Calculated properties

Sr2HfO4 (space group Pbam); HSE06; net magnetic moment: 0.00 μB/formula unit
Hf2TaWC4 (space group P63/mmc); PBEsol; net moment: 0.00 μB/formula unit
HgIn2Se4 (space group I-4); r2SCAN+rVV10; magnetic moment per formula unit: 0.00 μB
LaFeAl2O6 (space group I-42m); LDA (remark: not the ground state); magnetic moment: 5.0 μB per formula unit
Sr2CrMoO6 (space group Fm-3m); PBE; net magnetic moment: 2.0 μB per formula unit
Fe3Zn4 (space group I4/mmm); r2SCAN; net magnetic moment: 8.08 μB per formula unit
RbFe2Se2S (space group Cmcm); r2SCAN+rVV10; total spin moment: 0.00 μB per formula unit
Y12Ni5Cu2 (space group Imm2); r2SCAN; total spin moment: 2.48 μB per formula unit
Ca2Zn6Ge3 (space group P-62m); r2SCAN; total spin moment: 0.00 μB/formula unit
spinel AgIn5S8; r2SCAN; magnetic moment per formula unit: 0.00 μB
BiSeCl (space group Pnma); r2SCAN+rVV10; net moment m per formula unit: 0.00 μB
Fe5B6 (space group Cmmm); r2SCAN+rVV10; total magnetic moment: 8.99 μB/formula unit
Ba4Bi4Se11 (space group Pnnm); r2SCAN+rVV10; magnetic moment: 0.00 μB/formula unit
LuNiAs (space group F-43m); r2SCAN+rVV10; total spin moment: 0.00 μB/formula unit
MnVO4 (space group Imma); r2SCAN; net moment m per formula unit: 0.00 μB
Mn4C3O (space group Cmmm); HSEsol (remark: another spin order may be lower); magnetic moment: 13.29 μB per formula unit
AuCl (space group Cmcm); rev-vdW-DF2; total magnetic moment: 0.00 μB per formula unit
MgInGaO4 (space group P4122); HSE06; total magnetic moment: 0.00 μB per formula unit
NiB (space group Cmcm); r2SCAN; total spin moment: 0.00 μB per formula unit
MnCo3 (space group R-3m); PBEsol (remark: doubtful); total magnetic moment: 0.04 μB per formula unit
Zr2CoRh (space group P4/mmm); r2SCAN (remark: another spin order may be lower); magnetic moment: 1.52 μB per formula unit
Fe2Br3Cl3 (space group R32); r2SCAN+U+rVV10; magnetic moment per formula unit: 0.00 μB
NiRhSb2Te2 (space group P21); r2SCAN; total magnetic moment: 0.00 μB per formula unit
KAuS (space group Cmcm); r2SCAN; total magnetic moment: 0.00 μB/formula unit